Simulation summary

Calculations on Ca4BiAsO (I4mm) with DFT-r2SCAN yield a specific isochoric heat capacity cv at T = 298 K of 0.352 J g⁻¹ K⁻¹. Calculations on MgAl₂GeN₄ (I-42m, no. 121) with DFT-r2SCAN yield a specific isochoric heat capacity cv at T = 298 K of 0.614 J g⁻¹ K⁻¹.